Computed values

With HSE06, we obtain for orthorhombic lanthanum ferrite a mean altermagnetic splitting in HSE06 of 0.0152 eV. Calculations on SrV₂O₅ in Pmmn with HSE06 yield a mean altermagnetic splitting in HSE06 of 0.002 eV. With a test of r²SCAN+U's magnetic order (no splitting calculated), we obtain for γ-trititanium pentoxide in C2/c (remark: not an altermagnet) a mean altermagnetic splitting in HSE06 of 0.000 eV. Calculations on MoSbO₄ in P4̄2₁m with a test of r²SCAN+U's magnetic order (no splitting calculated) (remark: not an altermagnet) yield a mean altermagnetic splitting in HSE06 of 0.000 eV.